Computed values

| formula | space group | theory | energy above hull [meV/atom] | cohesive energy [eV/atom] | density [g/cm³] |
|---|---|---|---|---|---|
| InBaSiH | P3m1, No. 156 | r2SCAN | 12 | 3.33 | 4.98 |